r²SCAN run on Na2LiRhH4 (Cmcm) finished: energy above the hull (EAH) = 25 meV atom⁻¹, cohesive energy E_c = 2.68 eV per atom, mass density = 2.76 g/cm3
r2SCAN with HSE06 band edges run on crystalline NbPt–a-HfO2 interface (remark: a learned potential made the glass; doubtful) finished: barrier height Φ_Bp = 3.728 eV
r2SCAN0 run on GaNBr (C2/m) finished: theoretical minimum vertical band gap = 4.204 eV
r2SCAN+rVV10 run on Si(100) [Fd-3m] deposited on Ba2NF(10-14) [R-3m] finished: W_sep = 2.82 J m-2, shortest nearest-neighbor distance across the interface = 1.71 Å, interfacial dipole = 3.34 eV
r2SCAN+rVV10 run on C12H24B2F8GdNa5O21 (R32) finished: hole effective mass in the ab plane = 25 m0
r2SCAN+U run on Cu2Mn(PO4)2 (P1) finished: shortest P–O bond length = 1.52 Å, shortest Cu–O bond length = 1.91 Å, shortest Mn–O bond length = 2.08 Å
r2SCAN with spin–orbit coupling run on rocksalt erbium monophosphide, electrons in the conduction band (remark: The undoped crystal's own electrons and holes change the coefficient by 10 μV/K or more up to 10²⁰ per cm³ at 300 K, up to 10²⁰ at 600 K and up to 10²¹ at 900 K, and the second set's often at heavier doping and lower temperature too. Those values hang on the overlap, and on giving electrons and holes the same relaxation time. r2SCAN can close a real gap. In the DFT code and without spin-orbit coupling, HSE06 gives these bands no gap) finished: maximum power factor divided by relaxation time at 300 K = 2.0 ×10¹⁰ W/(m K² s), maximum power factor divided by relaxation time at 600 K = 7.6 ×10¹⁰ W/(m K² s), maximum power factor divided by relaxation time at 900 K = 16 ×10¹⁰ W/(m K² s)
r²SCAN run on V6IrGe (Pm-3) finished: g(E_F) = 0.99 per eV per atom